{"compound": "AlNb2TiC2", "space_group": "P63/mmc", "method": "r²SCAN", "calculated band-gap energy [eV]": 0.00}
{"compound": "wurtzite aluminum nitride", "system": "B_Al-Zr_Al complex", "method": "HSE06", "(2+/+) double donor level above the valence band [eV]": 0.23, "(2+/+) double donor level below the conduction band [eV]": 5.37, "(+/0) donor level above the valence band [eV]": 4.32, "(+/0) donor level below the conduction band [eV]": 1.28, "(0/-) acceptor level above the valence band [eV]": 5.04, "(0/-) acceptor level below the conduction band [eV]": 0.56}
{"compound": "IrYSi2", "space_group": "Cmcm", "method": "r²SCAN", "elastic tensor component C44 [GPa]": 50.7, "elastic tensor component C55 [GPa]": 33.2, "elastic tensor component C66 [GPa]": 59.0}
{"compound": "melt-quenched amorphous La2O3", "system": "Sc_La center, site-averaged", "method": "r²SCAN", "remark": "the same calculation in HSE06 failed its lab check; a learned potential made the glass", "(+/0) donor level above the valence band [eV]": 0.05, "(0/-) acceptor level above the valence band [eV]": 3.29}
{"compound": "Sc3CoRh2", "space_group": "P4/mmm", "method": "r²SCAN", "imaginary part of the interband dielectric function at 0.5 eV": 89, "imaginary part of the interband dielectric function at 0.75 eV": 46, "imaginary part of the interband dielectric function at 1 eV": 30, "imaginary part of the interband dielectric function at 1.25 eV": 25, "imaginary part of the interband dielectric function at 1.5 eV": 19, "imaginary part of the interband dielectric function at 2 eV": 11}
{"compound": "Ag2CdSiSe2S2", "space_group": "Fmm2", "method": "r2SCAN+SOC", "remark": "The undoped crystal's own electrons and holes change the coefficient by 10 μV/K or more up to 10¹⁸ per cm³ at 900 K, and the second set's often at heavier doping and lower temperature too. Those values hang on the gap, and on giving electrons and holes the same relaxation time. r2SCAN usually makes a gap too narrow. HSE06 gives these bands a gap of 1.54 eV", "intrinsic Seebeck coefficient along the a axis at 600 K [μV K⁻¹]": -261, "intrinsic Seebeck coefficient along the a axis at 900 K [μV K⁻¹]": -175, "Seebeck coefficient S_b of the undoped material at 600 K [μV K⁻¹]": -665, "Seebeck coefficient S_b of the undoped material at 900 K [μV K⁻¹]": -470, "S_c (undoped, 600 K) [μV K⁻¹]": -826, "S_c (undoped, 900 K) [μV K⁻¹]": -558}
{"compound": "orthorhombic antimony trioxide", "space_group": "Pccn", "method": "r²SCAN", "Pugh's ratio B/G": 0.98, "longitudinal wave velocity [km s⁻¹]": 3.17, "sound velocity v_T (shear mode) [km s⁻¹]": 2.08, "mean sound speed [km s⁻¹]": 2.28, "Debye temperature T_D [K]": 264, "glass limit of κ_lat [W m⁻¹ K⁻¹]": 0.61}
{"compound": "disilicon dinitride oxide", "space_group": "Imm2", "system": "temperature: 300", "method": "HSE06", "HSE06 lattice thermal conductivity κ_lat in the c direction at 300 K from the phonon Boltzmann equation [W m⁻¹ K⁻¹]": 76.04}
{"compound": "Sc3OsC4", "space_group": "C2/m", "method": "r²SCAN", "absorption cross section per unit volume of a small sphere in water from 400 to 700 nm [μm²/μm³]": 12, "absorption cross section per unit volume of a small sphere in water from 700 to 1350 nm [μm²/μm³]": 4.1}
{"compound": "Au3Ni", "space_group": "I4/mmm", "method": "r2SCAN+SOC", "orbital moment per Ni atom (M ∥ c) [μ_B]": 0.064}
{"compound": "CsRbHg2F8", "space_group": "I-4", "method": "r2SCAN shifted to the HSE06 gap", "calculated absorption onset relative to the band gap [eV]": 0.16, "direct absorption onset at α = 10 μm⁻¹ [eV]": 2.30, "optical absorption coefficient for vertical transitions at a wavelength of 589 nm [per μm]": 0.00, "ideal solar cell efficiency η (thickness L = 0.5 μm, direct absorption) [%]": 7.4}
{"compound": "TiSnSe2Te2", "space_group": "C2/m", "system": "on the lattice of HfSnSe2Te2", "method": "LDA", "average DOS within approximately ±0.2 eV of the Fermi level [states/eV per atom]": 0.510}
{"compound": "AlCo2Si3", "space_group": "Pn-3m", "method": "r²SCAN", "bulk modulus B [GPa]": 177}
{"compound": "RbYPuBr6", "space_group": "P-31c", "method": "r2SCAN+rVV10", "energy above the convex hull [meV per atom]": 38, "cohesion energy [eV atom⁻¹]": 3.96, "crystal density [g/cc]": 4.33, "formation energy per atom including spin-orbit coupling [eV atom⁻¹]": -1.947}
{"compound": "GaYAg2GeO6", "space_group": "C2", "method": "r²SCAN", "E_onset (α = 10 μm⁻¹) [eV]": 4.059, "reflectivity at 589 nm [%]": 12.77, "optical constant n at 589 nm": 2.112, "extinction coefficient at 589 nm": 0.004, "optical constant n at 193 nm": 1.858, "extinction coefficient at 193 nm": 0.929}
{"compound": "MgCu2O4", "space_group": "I41/a", "system": "V_Cu center", "method": "r2SCAN with HSE06 band edges", "remark": "further charges may be stable", "(3+/2+) triple donor level above the valence band [eV]": 0.27, "(3+/2+) triple donor level below the conduction band [eV]": 1.85, "(2+/+) double donor level above the valence band [eV]": 1.27, "(2+/+) double donor level below the conduction band [eV]": 0.85, "(+/-) transition level above the valence band [eV]": 1.85, "(+/-) transition level below the conduction band [eV]": 0.26}